Simulation summary

Crystal & Symmetry & Functional & Result \\
\hline
Al$_{8}$C$_{3}$Si$_{3}$ & Cm, No. 8 & DFT-PBE & unit cell volume (28 atoms) 446.2 Å³ \\
NpB$_{4}$ & P4/mbm, No. 127 & DFT (r2SCAN) & unit cell volume (20 atoms) 206.2 Å³; volume per atom 10.31 Å³ \\
HfZr$_{2}$Sb$_{3}$ & Cmcm, No. 63 & DFT (r2SCAN) & cell volume V (24 atoms) 563.5 Å³ \\
NaLiNiP2 & Cmcm & DFT (r2SCAN) & conventional cell volume (20 atoms) 332.8 Å³ \\
SiC & P-6m2, No. 187 & rVV10 & unit cell volume 139.4 Å³; number of atoms in the cell 8 \\
Mg$_{2}$ScPt$_{3}$ & P4/mmm, No. 123 & SG4 & unit-cell volume (6 atoms) 96.16 Å³; volume per atom 16.03 Å³ \\
Cd$_{5}$STe$_{4}$ & Cm, No. 8 & PET-OMat-S (machine-learned potential) & unit cell volume 684.1 Å³; number of formula units Z 2; volume per atom 34.21 Å³ \\
BaLa$_{2}$In$_{2}$S$_{7}$ & Pbam, No. 55 & AM05 & unit-cell volume (24 atoms) 576.2 Å³ \\
LaZnSn$_{2}$Si & I4mm, No. 107 & DFT-PBEsol & unit-cell volume (Z = 2) 233.3 Å³; volume per atom 23.33 Å³ \\
Ni$_{2}$AuPb & P4/mmm, No. 123 & rSCAN & unit cell volume 61.26 Å³; number of atoms in the cell 4 \\
Pd$_{6}$Pt & C2/m, No. 12 & DFT (r2SCAN) & cell volume V (Z = 2) 209.3 Å³ \\
BaZrS3 & P63/mmc & DFT (r2SCAN) & unit cell volume 258.3 Å³; number of formula units Z 2; volume per atom 25.83 Å³ \\
Ru3Cd7 & Im-3m & DFT-PBEsol & cell volume V 794.8 Å³; number of formula units Z 4; volume per atom 19.87 Å³ \\
CdCl2 & R-3m & PBE+D3(BJ) & unit-cell volume (hexagonal axes) 225.1 Å³; number of formula units Z 3; volume per atom 25.01 Å³ \\
Ti3Al & P63/mmc & DFT (r2SCAN) & unit cell volume (8 atoms) 132.5 Å³; volume per atom 16.56 Å³ \\
Ga$_{3}$Bi & P6$_{3}$/mmc, No. 194 & DFT-PBEsol & volume of the unit cell (Z = 2) 174.1 Å³; volume per atom 21.76 Å³ \\